{"formula": "Ho2MgSe4", "sg": "Fd-3m, cubic", "xc": "r2SCAN+rVV10 and r2SCAN", "electron Frohlich coupling": 1.31, "electron polaron binding [meV]": 37, "electron polaron mass [m_e]": 0.47, "hole Frohlich coupling": 1.95, "hole polaron binding [meV]": 56, "hole polaron mass [m_e]": 1.4}
{"formula": "amorphous Sm0.9Si0.1O1.55 on 4H-SiC", "xc": "r²SCAN", "remark": "a learned potential made the glass", "insulator density [g/cm³]": 6.639, "insulator's optical permittivity": 3.790}
{"formula": "YRh6Ga5", "sg": "Cmmm, orthorhombic", "xc": "r²SCAN", "interband ε2 (0.5 eV)": 27, "interband ε2 (0.75 eV)": 23, "interband ε2 (1 eV)": 28, "interband ε2 (1.25 eV)": 24, "interband ε2 (1.5 eV)": 19, "interband ε2 (2 eV)": 16}
{"formula": "cubic Mg2Ge(110)/cubic antiperovskite Ca3PN(110) interface", "xc": "r2SCAN+rVV10", "work of separation [J/m²]": 1.21, "shortest distance across [Å]": 2.04, "interface dipole [eV]": 1.73}